- Fe5Co4Pd in No. 83: GGA-PBEsol (remark: another spin order may be lower) magnetic moment per formula unit 21.11 μB
- Mn2SnO6 in No. 136: r2SCAN+U total spin moment per formula unit 0.00 μB
- LuCdF5 in No. 148: PBE0 net moment 0.00 μB/formula unit
- FeNiB2 in No. 38: r²SCAN (remark: other calculations of this phase find no net moment) total magnetic moment 1.41 μB/formula unit
- CsThI3 in Imm2: r2SCAN+rVV10 (remark: the magnetic order is undecided) total magnetic moment 0.1 μB per formula unit
- Tl2Te3 (dithallium tritelluride) in No. 9: r2SCAN+rVV10 net moment 0.00 μB per formula unit
- MnTe2 (manganese ditelluride) in No. 166: DFT-LDA total magnetic moment per formula unit 2.99 μB
- BaLaSb in I4/mmm: r2SCAN+rVV10 net moment 0.77 μB/formula unit
- RbLiPaTe4 in No. 11: r2SCAN+rVV10 net magnetic moment 0.00 μB/formula unit
- RuTeSe in P213: r2SCAN+rVV10 total magnetic moment per formula unit 0.00 μB
- CrMn2Al in No. 123: DFT-LDA (remark: doubtful) net magnetic moment 0.87 μB per formula unit
- BiFe2CrO6 in No. 146: r2SCAN+U total spin moment per formula unit 3.0 μB
- KPt4 in No. 194: r²SCAN magnetic moment 0.00 μB/formula unit
- TlPb2NpBr8 in No. 10: r2SCAN+rVV10 magnetic moment per formula unit 4.00 μB
- TlNbCl6 in No. 148: r2SCAN+rVV10 magnetic moment 0.00 μB/formula unit
- NaV2O5 in No. 31: PBE+U (remark: other calculations of this phase find no net moment) magnetic moment per formula unit 1.00 μB
- Ti3Te2O12 in No. 147: r²SCAN magnetic moment 0.00 μB/formula unit
- Rh2Sn3S3 in No. 148: r²SCAN net moment 0.00 μB/formula unit
- double perovskite barium nickel tungstate: optB88-vdW (remark: in its own antiferromagnetic order) net magnetic moment 0.00 μB per formula unit
- LaRh6Ge4 in No. 187: r²SCAN total magnetic moment per formula unit 0.00 μB
- L21 MnNi2Ge: GGA-PBEsol total spin moment per formula unit 3.77 μB
- CsMnOF3 in No. 55: r²SCAN (remark: another spin order may be lower) net magnetic moment 3.0 μB/formula unit
- BiAsBr5Cl in P-1: PBE+D3 magnetic moment per formula unit 0.00 μB
- TlMgNpBr6 in No. 163: r2SCAN+rVV10 magnetic moment 4.00 μB/formula unit
- BaScV2O8 in P-3m1: r²SCAN net magnetic moment 1.00 μB/formula unit
- Sc6Pt5Ga in Cmmm: r²SCAN magnetic moment 0.00 μB/formula unit
- LiIrGe4 in No. 140: r2SCAN+rVV10 net magnetic moment 0.00 μB/formula unit
- Au2Zr6Ti3N8 in No. 194: r²SCAN magnetic moment 0.00 μB per formula unit
- YCo3Si in No. 107: r²SCAN net magnetic moment 0.00 μB/formula unit
- FeRhO3 in R-3: r2SCAN+U net magnetic moment per formula unit 0.00 μB
- AcZnPuO6 in No. 149: r²SCAN total magnetic moment 1.00 μB per formula unit
- KCr2O4 in No. 11: r2SCAN+rVV10 (remark: the magnetic order is undecided) net moment per formula unit 5.00 μB